Calculated properties

We ran r2SCAN+rVV10 on orthorhombic Ca(NH₃)₂Cl₂ [Imma] and found that its shear modulus is 8.3 GPa, its elastic modulus (E) is 22.0 GPa, its Poisson ratio (ν) is 0.32, its D_calc is 1.69 g/cm³, its inverse volume compressibility is 19.8 GPa and its universal anisotropy index A^U is 0.96.
We ran r²SCAN on tetragonal Zr₁₁Ge₅O₃₂ [P4̄] and found that its shear modulus is 70 GPa and its elastic modulus (E) is 189 GPa.
When monoclinic barium dititanate [C2] is calculated with r²SCAN, the shear modulus is 70 GPa and the elastic modulus (E) is 180 GPa.
When Mg2NbPd9 [P4/mmm] is calculated with r²SCAN, the shear modulus is 60.9 GPa, the elastic modulus (E) is 162 GPa, the Poisson ratio (ν) is 0.33, the D_calc is 9.99 g/cm³, the inverse volume compressibility is 159 GPa and the universal anisotropy index A^U is 1.2.
When orthorhombic Hf₃Ni₂Ge₃ [Cmcm] is calculated with r²SCAN, the shear modulus is 86 GPa and the elastic modulus (E) is 221 GPa.
We ran r²SCAN on Nd3WO6(BO3) [P63] and found that its shear modulus is 60.2 GPa, its elastic modulus (E) is 157 GPa, its Poisson ratio (ν) is 0.30, its D_calc is 7.05 g/cm³, its inverse volume compressibility is 134 GPa and its universal anisotropy index A^U is 0.02.
We ran r²SCAN on RbLa9Ir4O24 [I4/m] and found that its shear modulus is 54.1 GPa, its elastic modulus (E) is 142 GPa, its Poisson ratio (ν) is 0.32, its D_calc is 7.70 g/cm³, its inverse volume compressibility is 124 GPa and its universal anisotropy index A^U is 0.33.
We ran r²SCAN on monoclinic NaBa₆GdZr₂Ti₆O₂₄ [Cm] and found that its shear modulus is 68 GPa and its elastic modulus (E) is 173 GPa.
When rhombohedral Ti₇Cd₃C₄ [R3̄m] is calculated with r²SCAN, the shear modulus is 72 GPa and the elastic modulus (E) is 183 GPa.
When orthorhombic Sr₄MnRuO₈ [Cmmm] is calculated with r2SCAN+U, the shear modulus is 52.3 GPa, the elastic modulus (E) is 138 GPa, the Poisson ratio (ν) is 0.32, the D_calc is 5.48 g/cm³, the inverse volume compressibility is 127 GPa and the universal anisotropy index A^U is 1.6.
When orthorhombic ScIn₂ [Cmmm] is calculated with r²SCAN, the shear modulus is 41 GPa and the elastic modulus (E) is 102 GPa.
When Sc3Au3Sb4 [I-43d] is calculated with r²SCAN, the shear modulus is 35.1 GPa, the elastic modulus (E) is 93.1 GPa, the Poisson ratio (ν) is 0.33, the D_calc is 9.01 g/cm³, the inverse volume compressibility is 90.1 GPa and the universal anisotropy index A^U is 0.06.
We ran r²SCAN on monoclinic Mg₄Cu₂Ga₅ [P2/m] and found that its shear modulus is 30.9 GPa, its elastic modulus (E) is 80.2 GPa, its Poisson ratio (ν) is 0.30, its D_calc is 5.10 g/cm³, its inverse volume compressibility is 63.5 GPa and its universal anisotropy index A^U is 0.71.
We ran r²SCAN on tetragonal ZrTaSb [I4/mmm] and found that its shear modulus is 47 GPa and its elastic modulus (E) is 128 GPa.
In experiments on BaGa2Se4 (Cccm), the density is 4.78 g/cm³ (SrAl2Se4 type, directly measured density). When BaGa2Se4 [Cccm] is calculated with r2SCAN+rVV10, the shear modulus is 18.4 GPa, the elastic modulus (E) is 46.4 GPa, the Poisson ratio (ν) is 0.26, the D_calc is 4.91 g/cm³, the inverse volume compressibility is 31.5 GPa and the universal anisotropy index A^U is 0.41.
When monoclinic La₃Ir₄Al₇ [C2/m] is calculated with r²SCAN, the shear modulus is 36.5 GPa, the elastic modulus (E) is 98.8 GPa, the Poisson ratio (ν) is 0.35, the D_calc is 8.48 g/cm³, the inverse volume compressibility is 111 GPa and the universal anisotropy index A^U is 0.87.
When LuRu2Si2 [I4/mmm] is calculated with r²SCAN, the shear modulus is 84.1 GPa, the elastic modulus (E) is 217 GPa, the Poisson ratio (ν) is 0.29, the D_calc is 8.93 g/cm³, the inverse volume compressibility is 170 GPa and the universal anisotropy index A^U is 0.24.
When tetragonal VMnIr₂ [P4/mmm] is calculated with r²SCAN, the shear modulus is 134 GPa, the elastic modulus (E) is 340 GPa, the Poisson ratio (ν) is 0.26, the D_calc is 15 g/cm³, the inverse volume compressibility is 239 GPa and the universal anisotropy index A^U is 0.66.
As measured, TiNi (austenite, Pm-3m) has a Young's modulus of 83 GPa. As measured, TiNi (phase not stated) has a shear modulus of 27 GPa (parent (austenite) phase). We ran GGA-PBEsol on trigonal nitinol [P31m] and found that its shear modulus is 43.4 GPa and its elastic modulus (E) is 120 GPa.
We ran r²SCAN on orthorhombic Ti₆WCo₅ [Immm] and found that its shear modulus is 87.5 GPa, its elastic modulus (E) is 222 GPa, its Poisson ratio (ν) is 0.27, its D_calc is 7.70 g/cm³, its inverse volume compressibility is 162 GPa and its universal anisotropy index A^U is 0.02.
When orthorhombic Mg₃Pd₄Au [Pmmm] is calculated with r²SCAN, the shear modulus is 48.4 GPa, the elastic modulus (E) is 128 GPa, the Poisson ratio (ν) is 0.32, the D_calc is 9.15 g/cm³, the inverse volume compressibility is 122 GPa and the universal anisotropy index A^U is 1.4.
When Pd6ZnIn [P4/mmm] is calculated with r²SCAN, the shear modulus is 28.5 GPa, the elastic modulus (E) is 80.7 GPa, the Poisson ratio (ν) is 0.42, the D_calc is 11.1 g/cm³, the inverse volume compressibility is 166 GPa and the universal anisotropy index A^U is 6.1.
When orthorhombic Ti₂Ni₃ [Cmcm] is calculated with r²SCAN, the shear modulus is 54.4 GPa, the elastic modulus (E) is 148 GPa, the Poisson ratio (ν) is 0.36, the D_calc is 7.16 g/cm³, the inverse volume compressibility is 181 GPa and the universal anisotropy index A^U is 0.88.
When rhombohedral Ba₄CoRe₂O₁₂ [R3̄m] is calculated with r2SCAN+U, the shear modulus is 51.9 GPa, the elastic modulus (E) is 134 GPa, the Poisson ratio (ν) is 0.29, the D_calc is 7.43 g/cm³, the inverse volume compressibility is 107 GPa and the universal anisotropy index A^U is 0.55.